{"compound": "tetragonal CdNa2OTe", "space_group": "P4/mmm", "method": "SevenNet-0 (machine-learned potential)", "unit cell volume (5 atoms) [Å³]": 100.6, "volume per atom [Å³]": 20.11}
{"compound": "monoclinic sodium bisulfide (NaHS)", "space_group": "C2", "method": "DFT (PBEsol)", "unit cell volume [Å³]": 261.0, "number of formula units Z": 4}
{"compound": "orthorhombic BiCs2O4Rb", "space_group": "Pmmn", "method": "r2SCAN+rVV10", "unit cell volume [Å³]": 403.2, "number of atoms in the cell": 16}
{"compound": "rhombohedral CdO6Se2Tl2", "space_group": "R-3m", "method": "DFT (PBE)", "unit cell volume (hexagonal axes) [Å³]": 593.4, "number of formula units Z": 3}
{"compound": "cubic CrFe4Rh", "space_group": "F-43m", "method": "MACE-MPA-0 (machine-learned potential)", "unit cell volume [Å³]": 291.2, "number of atoms in the cell": 24}
{"compound": "tetragonal HfNbO6Pb2", "space_group": "P4/mmm", "method": "DFT (PBEsol)", "unit cell volume [Å³]": 135.2, "number of formula units Z": 1}
{"compound": "tetragonal HgI4Tl2", "space_group": "I-42m", "method": "r2SCAN meta-GGA", "unit cell volume [Å³]": 572.0, "number of formula units Z": 2}
{"compound": "orthorhombic As3Pd5", "space_group": "Pmmn", "method": "r2SCAN+rVV10", "unit cell volume (Z = 2) [Å³]": 259.5, "volume per atom [Å³]": 16.22}
{"compound": "tetragonal Ag2MgS4Sn", "space_group": "P-42m", "method": "PET-OMat-S (machine-learned potential)", "unit cell volume [Å³]": 195.2, "number of atoms in the cell": 8}
{"compound": "tetragonal AgAsSc2Se2", "space_group": "I-4m2", "method": "MACE-MPA-0 (machine-learned potential)", "unit cell volume [Å³]": 344.7, "number of formula units Z": 2, "volume per atom [Å³]": 28.73}
{"compound": "orthorhombic H3O6RbSe2", "space_group": "P2_12_12_1", "method": "r2SCANh", "unit cell volume [Å³]": 661.9, "number of formula units Z": 4}
{"compound": "monoclinic AlAs2Sb", "space_group": "Cm", "method": "SG4", "unit cell volume [Å³]": 173.0, "number of atoms in the cell": 8, "volume per atom [Å³]": 21.63}
{"compound": "rhombohedral AuCs3Te", "space_group": "R-3", "method": "DFT (PBE)", "unit cell volume (hexagonal axes) [Å³]": 1942, "number of formula units Z": 6}
{"compound": "InTe", "space_group": "Fm-3m", "method": "DFT (PBEsol)", "unit cell volume (8 atoms) [Å³]": 231.4}
{"compound": "monoclinic AlGeO6TiTl", "space_group": "C2", "method": "r2SCAN meta-GGA", "unit cell volume [Å³]": 827.6, "number of formula units Z": 4}
{"compound": "orthorhombic PbTa5", "space_group": "Cmmm", "method": "DFT (PBEsol)", "unit cell volume [Å³]": 221.1, "number of formula units Z": 2}
{"compound": "monoclinic LN (LiNbO3)", "space_group": "C2/m", "method": "DFT (PBEsol)", "unit cell volume (Z = 4) [Å³]": 237.9}
{"compound": "orthorhombic Bi2BrClS2", "space_group": "Pmm2", "method": "vdW-DF3-opt2", "unit cell volume [Å³]": 174.6, "number of formula units Z": 1, "volume per atom [Å³]": 29.10}
{"compound": "orthorhombic CoO3Rb2", "space_group": "Cmce", "method": "r2SCAN meta-GGA", "remark": "not the ground state; doubtful", "unit cell volume (48 atoms) [Å³]": 910.1}
{"compound": "Rb3BAs2", "space_group": "C2/c", "method": "DFT (PBEsol)", "unit cell volume [Å³]": 805.3, "number of atoms in the cell": 24, "volume per atom [Å³]": 33.55}
{"compound": "Ag3InF8", "space_group": "P1", "method": "r2SCAN meta-GGA", "unit cell volume [Å³]": 204.4, "number of atoms in the cell": 12}
{"compound": "tetragonal SSe4Zn5", "space_group": "I-4m2", "method": "r2SCAN meta-GGA", "unit cell volume [Å³]": 441.4, "number of formula units Z": 2}
{"compound": "orthorhombic Ba2Pd2S3Se", "space_group": "Ima2", "method": "DFT (PBEsol)", "unit cell volume [Å³]": 813.5, "number of atoms in the cell": 32}
{"compound": "orthorhombic C14GeSn", "space_group": "Amm2", "method": "GFN1-xTB (tight binding)", "unit cell volume [Å³]": 229.4, "number of atoms in the cell": 32}